Compound, Symmetry, Functional, Result
AuRhF6, R-3, DFT-r2SCAN, elastic stiffness constant C15 7.7 GPa
orthorhombic LaAg₇Al₅, Imm2, DFT-r2SCAN, elastic stiffness constant C44 36.6 GPa; elastic stiffness constant C55 27.1 GPa; elastic stiffness constant C66 29.3 GPa
monoclinic C₁₀H₁₀Na₂O₈S₂, P2₁/c, r2SCAN+rVV10, elastic stiffness constant C11 22.5 GPa; elastic stiffness constant C12 11.0 GPa; elastic stiffness constant C13 3.4 GPa; elastic stiffness constant C22 39.7 GPa; elastic stiffness constant C23 11.2 GPa; elastic stiffness constant C33 24.8 GPa
orthorhombic TiPdAu₂, Pmmn, DFT-r2SCAN, elastic stiffness constant C44 63.7 GPa; elastic stiffness constant C55 51.5 GPa; elastic stiffness constant C66 37.7 GPa